Calculated properties

Task: estimate the r2SCAN result for Zn2Ga3MoO8 (P4322).
Answer: volume of the conventional unit cell (56 atoms) 592.5 Å³ and volume per atom 10.58 Å³

Q: What does r²SCAN+rVV10 give for Sn6GeO8 (F-43m)?
A: The unit-cell volume is 1140 Å³ and the number of formula units Z is 4.